DFT results

Hf3BN5 (space group Pbam)
functional: r2SCAN
calculated least direct gap: 1.05 eV

CsPr2Ag3Te5 (space group Cmcm), at 300 K
functional: r2SCAN+rVV10
frequency below which heat is carried (50%): 22 cm-1
frequency below which heat is carried (90%): 56 cm-1

fcc gold (100) on a P-AuBr (001) substrate
functional: r2SCAN+rVV10
shortest distance across: 3.12 Å
interface dipole: 0.60 eV

Ca2SrI6 (space group C2/m)
functional: r2SCAN+rVV10
formation energy: -1.9 eV per atom

Fm-3m CeO2(111) on Pmn21 Cu2HgSiSe4(010)
functional: r2SCAN+rVV10 with HSE06 band edges
valence offset (film less substrate): -1.95 eV
conduction offset (film less substrate): 0.485 eV

C5H4MnN2O5 (space group P2_1)
functional: r2SCAN+rVV10
Curie Weiss temperature: -28 K

I-42d ZnSiAs2(110) on F-43m SiGe(110)
functional: r2SCAN+rVV10
work of separation: 2.35 J/m²
shortest distance across: 2.36 Å

RbTl2Np3O12 (space group R-3m)
functional: r2SCAN shifted to the HSE06 gap
refractive index at long wavelengths: 2.19
electronic permittivity: 4.81
refractive index at 589 nm: 2.33
birefringence at long wavelengths: 0.082
birefringence at 589 nm: 0.187
onset of direct absorption at 1 per μm: 3.10 eV